Simulation summary

When Hf4FeCo3 (I4/mmm, No. 139) is calculated with r2SCAN meta-GGA, the unit cell volume (Z = 2) is 253.0 Å³ and the volume per atom is 15.81 Å³.